Computed values

Sn2GeSi in C222; DFT (r2SCAN); unit cell volume: 178.7 Å³; number of formula units Z: 2; volume per atom: 22.34 Å³